First-principles data

ZrTiO$_{4}$ (space group I4$_{1}$/a) | r²SCAN | net magnetic moment: 0.00 μB/atom
Zr$_{4}$V$_{3}$Mn$_{5}$ (space group Amm2) | r²SCAN | bulk modulus: 76 GPa
NaCa2AcS4 (space group P2/m) | r2SCAN with spin–orbit coupling | valence split off energy: 0.070 eV | valence spin splitting: 0.00 meV | valence spin splitting coefficient α: 0.00 eV Å | conduction spin splitting: 0.00 meV | conduction spin splitting coefficient α: 0.00 eV Å
InGaTe$_{2}$ (space group R3m), temperature: 600, bands: hse06, carriers: electrons, doping: 19 | r2SCAN's bands fitted to HSE06's (with spin-orbit coupling) | band gap of the bands used, in HSE06 with spin-orbit coupling: 0.47 eV
LiCu$_{3}$TiS$_{4}$ (space group P-43m) | r²SCAN | mean Bader charge (Li): 0.90 e | mean Bader charge (Cu): 0.48 e | mean Bader charge (Ti): 1.66 e | mean Bader charge (S): -1.00 e
Au$_{2}$PdSn$_{4}$ (space group R-3m) | GGA-PBEsol | density of states within about 0.2 eV of the Fermi level: 0.427 states/eV per atom | shear modulus (Hill average): 19.02 GPa | Young's modulus (Hill average): 53.25 GPa | elastic constant C11: 113.1 GPa | elastic constant C12: 78.97 GPa | elastic constant C13: 71.94 GPa
InGa$_{5}$Se$_{5}$S (space group Cm) | MS-B86bl | mean electron effective mass: 0.15 m_e
RuBe$_{2}$ (space group Fd-3m) | r²SCAN | largest atomic moment: 0.65 μB | magnetisation: 0.26 T | size of the spin polarisation at Fermi level: 39 % | lead of parallel spins over the best other order: 14.3 meV per magnetic atom